Simulation summary

We ran PBE on KAg4F4 (Cmmm) and found that its density ρ is 6.06 g/cm³, its ΔE vs. competing phases is 13 meV/atom, its atomisation energy per atom is 3.00 eV/atom and its density of states at the Fermi level is 0.09 per eV per atom.
We ran r2SCAN on Ti3VC2N2 (R-3m) and found that its density ρ is 5.40 g/cm³, its ΔE vs. competing phases is 20 meV/atom, its atomisation energy per atom is 6.81 eV/atom and its density of states at the Fermi level is 0.41 per eV per atom.
We ran r²SCAN+rVV10 on iron orthoniobate (FeNbO4) (P2_12_12) and found that its density ρ is 5.42 g/cm³ and its atomisation energy per atom is 6.26 eV/atom.
We ran r²SCAN+rVV10 on Gd2SnO2Cl4 (P4mm) and found that its density ρ is 5.08 g/cm³, its ΔE vs. competing phases is 113 meV/atom and its atomisation energy per atom is 5.16 eV/atom.
We ran r2SCAN on KNiAs (Pnma) and found that its density ρ is 3.78 g/cm³, its ΔE vs. competing phases is 9 meV/atom, its atomisation energy per atom is 3.23 eV/atom and its density of states at the Fermi level is 0.41 per eV per atom.
When CdXe2Br2 (P-3m1) is calculated with r²SCAN+rVV10, the density ρ is 4.64 g/cm³, the ΔE vs. competing phases is 12 meV/atom and the atomisation energy per atom is 1.54 eV/atom.
When Pb3TiO5 (P1) is calculated with r²SCAN+rVV10, the density ρ is 7.95 g/cm³, the ΔE vs. competing phases is 53 meV/atom and the atomisation energy per atom is 5.12 eV/atom.
We ran PBE on BaMgGe (P4/nmm) and found that its density ρ is 4.45 g/cm³, its ΔE vs. competing phases is -107 meV/atom, its atomisation energy per atom is 2.92 eV/atom and its density of states at the Fermi level is 0.096 per eV per atom. In experiments on it, the density is 4.54 g/cm³ (anti-PbFCl type, directly measured density).
We ran PBE on Mo2ReB2 (P4/mbm) and found that its density ρ is 11.74 g/cm³, its atomisation energy per atom is 6.93 eV/atom and its density of states at the Fermi level is 0.62 per eV per atom.
We ran r²SCAN+rVV10 on TlCuTiTe3 (P2_1/m) and found that its density ρ is 7.16 g/cm³, its ΔE vs. competing phases is -2 meV/atom and its atomisation energy per atom is 3.70 eV/atom.
We ran HSE06 on TbCu3S3 (R-3) and found that its density ρ is 5.90 g/cm³ and its ΔE vs. competing phases is -15 meV/atom. When TbCu3S3 (trigonal, P-3) is measured, the density is 5.9 g/cm³ (pycnometric).
When BiSc2S3Br3 (P2_1/m) is calculated with r²SCAN+rVV10, the density ρ is 4.30 g/cm³, the ΔE vs. competing phases is 37 meV/atom and the atomisation energy per atom is 4.32 eV/atom.
We ran r2SCAN on LuThN2 (I4_1/amd) and found that its density ρ is 11.71 g/cm³, its ΔE vs. competing phases is 93 meV/atom, its atomisation energy per atom is 6.77 eV/atom and its density of states at the Fermi level is 0.26 per eV per atom.
We ran r2SCAN on AgYMgTe3 (R3m) and found that its density ρ is 5.13 g/cm³, its ΔE vs. competing phases is 19 meV/atom and its atomisation energy per atom is 3.65 eV/atom.
We ran r2SCAN on BaZn2Si2 (I4/mmm) and found that its density ρ is 5.27 g/cm³, its ΔE vs. competing phases is -15 meV/atom, its atomisation energy per atom is 3.22 eV/atom and its density of states at the Fermi level is 0.17 per eV per atom.
We ran r2SCAN on YCoSn (Pnma) (spin-paired calculation) and found that its density ρ is 7.34 g/cm³, its atomisation energy per atom is 4.46 eV/atom and its density of states at the Fermi level is 0.63 per eV per atom.
We ran PBE on CaC2O4F2 (Fdd2) and found that its density ρ is 2.06 g/cm³ and its atomisation energy per atom is 5.69 eV/atom.
We ran r2SCAN on Rb2PoO3 (P-3) and found that its density ρ is 5.16 g/cm³, its ΔE vs. competing phases is 25 meV/atom and its atomisation energy per atom is 3.46 eV/atom.
We ran r²SCAN+rVV10 on ThSb2 (P4/nmm) and found that its density ρ is 8.94 g/cm³, its ΔE vs. competing phases is -65 meV/atom, its atomisation energy per atom is 4.91 eV/atom and its density of states at the Fermi level is 0.34 per eV per atom.
When Co2RuNi2Si10 (Imm2) is calculated with PBE, the density ρ is 5.078 g/cm³, the ⟨d_NN⟩ is 2.332 Å, the unit-cell edge length a is 3.811 Å, the unit-cell parameter b is 5.505 Å, the lattice constant c is 19.24 Å and the mean Co–neighbor distance (8 nearest neighbors) is 2.325 Å.
We ran PBE on Ca3Cu2Zn2P4 (P-3m1) and found that its density ρ is 4.00 g/cm³, its ΔE vs. competing phases is 0 meV/atom, its atomisation energy per atom is 3.44 eV/atom and its density of states at the Fermi level is 0.02 per eV per atom.
We ran r²SCAN+rVV10 on Zr5Sb3 (P6_3/mcm) (spin-paired calculation) and found that its density ρ is 7.63 g/cm³, its atomisation energy per atom is 5.58 eV/atom and its density of states at the Fermi level is 1.125 per eV per atom.
We ran r²SCAN+D4 on Ag2PS3 (P-1) and found that its density ρ is 4.38 g/cm³.
We ran PBE on H2Si2CO3 (C2) and found that its density ρ is 2.06 g/cm³, its ΔE vs. competing phases is 24 meV/atom and its atomisation energy per atom is 5.51 eV/atom.
When EuBiGeO6 (P312) is calculated with r²SCAN+rVV10, the density ρ is 7.48 g/cm³, the ΔE vs. competing phases is 67 meV/atom and the atomisation energy per atom is 4.82 eV/atom.
When CsHgSb (P-6m2) is calculated with r²SCAN+rVV10, the density ρ is 6.40 g/cm³, the ΔE vs. competing phases is -54 meV/atom, the atomisation energy per atom is 1.92 eV/atom and the density of states at the Fermi level is 0.03 per eV per atom.
We ran r2SCAN on Pa3P4 (I-43d) and found that its density ρ is 9.52 g/cm³, its ΔE vs. competing phases is -27 meV/atom, its atomisation energy per atom is 6.03 eV/atom and its density of states at the Fermi level is 1.37 per eV per atom.
We ran r2SCAN on LiPdZn (Cmmm) and found that its density ρ is 7.14 g/cm³, its atomisation energy per atom is 2.84 eV/atom and its density of states at the Fermi level is 0.26 per eV per atom.
When quadruple perovskite CaCu3Mn4O12 is calculated with r2SCAN, the density ρ is 5.76 g/cm³, the ΔE vs. competing phases is -6 meV/atom and the atomisation energy per atom is 4.85 eV/atom.
We ran r²SCAN+rVV10 on Ti2AsTe2 (P-3m1) and found that its density ρ is 6.07 g/cm³, its ΔE vs. competing phases is -2 meV/atom, its atomisation energy per atom is 4.51 eV/atom and its density of states at the Fermi level is 0.44 per eV per atom.
When LuAl (Pnma) is calculated with r²SCAN+rVV10, the density ρ is 7.24 g/cm³, the ΔE vs. competing phases is 63 meV/atom, the atomisation energy per atom is 4.55 eV/atom and the density of states at the Fermi level is 0.73 per eV per atom.
When iron oxyfluoride (FeOF) (Pca2_1) is calculated with r²SCAN+U, the density ρ is 4.61 g/cm³ and the ΔE vs. competing phases is 6 meV/atom. Measurements on FeOF (rutile, P42/mnm) find a density of 4.53 g/cm³ (directly observed density).